Q: What does PBEsol, harmonic, at constant volume give for ErCo2In [Pmma]?
A: The harmonic C_v(298 K) from PBEsol is 95.6 J/(mol K).

Task: estimate the r2SCAN+rVV10 result for 3R-NbS2 [#160].
Answer: constant-pressure heat capacity at 300 K 66.9 J/(mol K), mass-specific heat capacity at 300 K 0.426 J/g·K and electronic heat capacity 0.9 J/(mol K)

Q: What does r2SCAN+rVV10 give for Rb2RhCl6 [#225]?
A: The energy above hull (E_hull) is 0.0 meV/atom, the cohesive energy is 3.24 eV atom⁻¹, the N(E_F) is 0.74 per eV per atom, the bare electronic specific heat coefficient γ is 15.66 mJ/(mol K²) and the mass density is 3.49 g cm⁻³.

Q: What does r2SCAN give for Ba4CuAu [#14]?
A: The energy above hull (E_hull) is 52 meV/atom, the cohesive energy is 2.83 eV atom⁻¹, the N(E_F) is 0.89 per eV per atom, the bare electronic specific heat coefficient γ is 12.66 mJ/(mol K²), the mass density is 4.61 g cm⁻³ and the heat of formation with spin-orbit effects included is -0.251 eV atom⁻¹.

Task: estimate the r2SCAN result for Ag3In [#139].
Answer: energy above hull (E_hull) 10 meV/atom, cohesive energy 2.80 eV atom⁻¹, N(E_F) 0.27 per eV per atom, bare electronic specific heat coefficient γ 2.52 mJ/(mol K²) and mass density 9.92 g cm⁻³

Task: estimate the r2SCAN+rVV10 result for Sr4Sb2N [#139].
Answer: energy above hull (E_hull) 60 meV/atom, cohesive energy 3.72 eV atom⁻¹, N(E_F) 0.50 per eV per atom, bare electronic specific heat coefficient γ 8.26 mJ/(mol K²), mass density 4.67 g cm⁻³ and heat of formation with spin-orbit effects included -1.127 eV atom⁻¹

Task: estimate the r2SCAN result for Mg2PtSi2 [#12].
Answer: energy above hull (E_hull) 9 meV/atom, cohesive energy 4.21 eV atom⁻¹, N(E_F) 0.25 per eV per atom, bare electronic specific heat coefficient γ 2.95 mJ/(mol K²), mass density 5.82 g cm⁻³ and heat of formation with spin-orbit effects included -0.520 eV atom⁻¹

Task: estimate the r2SCAN result for Ti2Ni9Sb [#123].
Answer: energy above hull (E_hull) 19 meV/atom, cohesive energy 4.82 eV atom⁻¹, N(E_F) 0.38 per eV per atom, bare electronic specific heat coefficient γ 10.7 mJ/(mol K²), mass density 8.75 g cm⁻³ and heat of formation with spin-orbit effects included -0.332 eV atom⁻¹